Compound, Space group, Method, Result
tetragonal ZrGe2O6, No. 136, r2SCAN, unit-cell volume (Z = 2) 188.8 Å³
hexagonal WSe2, No. 187, r²SCAN+rVV10, volume of the conventional unit cell 67.65 Å³; number of formula units Z 1